Simulation summary

We ran GGA-PBEsol on Sc2IrCu in #225 (+0.8% biaxial strain parallel to (110)) and found that its density of states within about 0.2 eV of the Fermi level is 0.594 states/eV per atom, its mean Fermi velocity is 4.813 10⁵ m/s, its energy relative to the unstrained cell is 1.322 meV/atom and its mean in-plane stress, positive in tension is 1.627 GPa.
We ran r²SCAN on Sc5Ga2Bi in #140 and found that its formation energy is -0.65 eV/atom.
We ran r²SCAN+SOC on conduction-band electrons in ScTaCo2Sb2 in #31 (remark: The undoped crystal's own electrons and holes change the coefficient by 10 μV/K or more up to 10¹⁹ per cm³ at 900 K, and the second set's often at heavier doping and lower temperature too. Those values hang on the gap, and on giving electrons and holes the same relaxation time. HSE06 gives these bands a gap of 1.21 eV) and found that its Seebeck coefficient at 600 K (doping 1e+18 per cm³) is -734 μV/K, its Seebeck coefficient at 600 K (doping 1e+19 per cm³) is -537 μV/K, its Seebeck coefficient at 600 K (doping 1e+20 per cm³) is -341 μV/K and its Seebeck coefficient at 600 K (doping 1e+21 per cm³) is -158 μV/K.
When TlMn3S5 in #2 is calculated with HSE, the calculated band gap is 0.31 eV.
We ran PET-OMat-S (machine-learned potential) on ScMnRuSi2 in #119 and found that its formation energy is -0.69 eV/atom.
When In0.5Ga0.5As0.9375P0.0625/In0.25Al0.75As on InP(110) is calculated with HSE06+SOC, the electron barrier from the first layer into the second is 0.721 eV, the hole barrier from the first layer into the second is 0.309 eV, the calculated first layer's gap is 0.683 eV and the calculated second layer's gap is 1.713 eV.
When Y6C3S in #11 is calculated with r²SCAN, the electrons per atom (filled shells, Y 4d) is 1.9, the band centre from the Fermi level (filled shells, Y 4d) is -2.56 eV, the electrons per atom (filled shells, C 2p) is 3.4, the band centre from the Fermi level (filled shells, C 2p) is -2.09 eV, the electrons per atom (filled shells, S 3p) is 4.7 and the band centre from the Fermi level (filled shells, S 3p) is -5.00 eV.
When Ba2RhCu2 in R-3m is calculated with HSE12, the calculated band gap is 0.00 eV.
When Ge(SO4)2·2H2O in #14 is calculated with r²SCAN+rVV10, the electron effective mass is 0.87 m_e.
We ran PET-OMat-S (machine-learned potential) on TiNiSi4 in #166 (-1.5% uniaxial strain parallel to [11-20]) (remark: without LO-TO splitting) and found that its highest zone-center phonon is 397 cm-1.
When Sr2AuSb in #225 is calculated with HSE06 with spin-orbit coupling, the density-of-states mass of the n side's electrons is 0.75 mₑ and the calculated excess of its least direct gap over that gap is 0.00 eV.
When an iodine substitutional on selenium (I_{Se}) in CuP2Se in #61 is calculated with r²SCAN+rVV10 with HSE06 band edges, the unpaired electrons (charge +1) is 0.00, the unpaired electrons (charge 0) is 1 and the unpaired electrons (charge -1) is 0.00.
When FeHP2O7 in P21/c is calculated with r²SCAN+U, the hole mass (along c) is 3.0 m_e and the hole mass (along b) is 5.2 m_e.
When a gallium antimonide (110)/zinc tin antimonide (110) heterostructure is calculated with r²SCAN+rVV10 with dielectric-dependent hybrid r²SCAN band edges (remark: not checked against measurements), the valence offset (film less substrate) is -0.07 eV and the conduction offset (film less substrate) is 0.18 eV.
We ran PET-OMAD-S (machine-learned potential) on Sr4GeTeI2 in #10 (-1.5% uniaxial strain parallel to [100]) and found that its lowest optical phonon at the zone centre (negative if imaginary) is 40.37 cm⁻¹.
We ran r²SCAN+rVV10 with HSE06 band edges on a barium fluoride (110)/MgSe2 (100) heterostructure and found that its valence offset (film less substrate) is -3.89 eV and its conduction offset (film less substrate) is 2.28 eV.
We ran r²SCAN on Ce2CoSi3 in #191 and found that its density is 5.99 g/cm³.
We ran r²SCAN on Sc2SbSe in #62 and found that its plasma frequency is 2.06 eV, its rms Fermi velocity is 2.96 ×10⁵ m/s, its resistivity times mean free path is 35.8 ×10⁻¹⁶ Ω m², its lowest plasma frequency is 1.51 eV, its highest plasma frequency is 2.36 eV and its resistivity times mean free path along best axis is 26.4 ×10⁻¹⁶ Ω m².
We ran r²SCAN+SOC on SrMg2Hg6 in #71 (remark: doubtful: it includes the strain energy of another functional's geometry) and found that its formation energy is -0.34 eV/atom.
When LaPdGa2 in #65 is calculated with r²SCAN, the plasma frequency is 4.31 eV, the rms Fermi velocity is 5.43 ×10⁵ m/s, the resistivity times mean free path is 14.9 ×10⁻¹⁶ Ω m², the lowest plasma frequency is 2.40 eV, the highest plasma frequency is 5.04 eV and the resistivity times mean free path along best axis is 11.1 ×10⁻¹⁶ Ω m².
When C5H7N3 in P212121 is calculated with r²SCAN+rVV10 shifted to the HSE06 gap, the refractive index at long wavelengths is 1.85, the electronic permittivity is 3.42, the refractive index at 589 nm is 1.91, the birefringence at long wavelengths is 0.412, the birefringence at 589 nm is 0.477 and the Abbe number is 18.
When Ca3Ga5 in #63 is calculated with r²SCAN, the highest phonon energy is 28 meV.
When Fr2PdF5 in #123 is calculated with r²SCAN, the energy above hull is 0.0 meV/atom and the density is 5.75 g/cm³.
We ran PET-MAD-S 1.6 (machine-learned potential) on La2HfRh4Si3 in #115 and found that its shear modulus (Hill average) is 44.84 GPa, its Young's modulus (Hill average) is 120.3 GPa, its elastic constant C11 is 185.3 GPa, its elastic constant C12 is 96.59 GPa, its elastic constant C13 is 103.4 GPa and its elastic constant C33 is 165.6 GPa.
When CaAg2SnS4 in #23 is calculated with r²SCAN, the energy above hull is 53 meV/atom, the cohesive energy is 3.67 eV/atom, the density is 4.40 g/cm³ and the formation energy with spin-orbit coupling is -0.801 eV/atom.
When Ni2AgAl3 in #123 is calculated with r²SCAN, the permittivity at 633 nm (ε1) is 0.80 and the permittivity at 633 nm (ε2) is 15.
When K2BaMnBr6 in #14 is calculated with r²SCAN+U+rVV10, the quadrupole coupling size (Ba) is 7.02 MHz, the highest NQR line (Ba) is 4.02 MHz, the field gradient Vzz (Mn) is -0.71 ×10²¹ V/m², the field gradient's asymmetry (Mn) is 0.95, the quadrupole coupling size (Mn) is 5.69 MHz and the highest NQR line (Mn) is 1.52 MHz.
When LiCoF4 in P21/c is calculated with r²SCAN+U, the elastic constant (C46) is -17.9 GPa.
When Hf3FeN in #63 is calculated with r²SCAN, the calculated band gap is 0.00 eV.
When amorphous Hf88La12 oxide is calculated with r²SCAN+rVV10 (remark: a learned potential made the glass), the density is 9.02 g/cm³.
When tetragonal YSF is calculated with r²SCAN, the band edge's slope at 300 K (conduction edge at a fixed lattice) is -0.10 meV/K, the band edge's zero point shift (conduction edge at a fixed lattice) is -58 meV and the band edge's shift at 300 K (conduction edge at a fixed lattice) is -72 meV.
When TiCo4Pt in #216 (-1.5% biaxial strain parallel to (111)) is calculated with GGA-PBEsol, the lattice constant a is 6.548 Å, the density is 11.33 g/cm³, the mean distance to the nearest neighbour is 2.427 Å, the shortest distance from Co to its first shell of neighbours is 2.286 Å, the longest distance from Co to its first shell of neighbours is 2.352 Å and the strain normal to the (111) plane is 1.462 %.